First-principles data

- VNbSe₂Te₂ (P6̄m2): PBEsol (remark: another spin order may be lower) total magnetic moment 0.97 μB per formula unit
- BaCuCl₃ (P2₁/c): r²SCAN+rVV10 total magnetic moment 0.00 μB per formula unit